Calculated properties

compound, symmetry, theory, remark, result
amorphous Hf76Al24 oxide, -, r²SCAN+rVV10, a learned potential made the glass, dielectric constant (electronic part) 4.05; zero-frequency dielectric constant 16.1
Sc8Cu2Au, "C2/m, no. 12", DFT (r2SCAN), -, E_f -0.19 eV atom⁻¹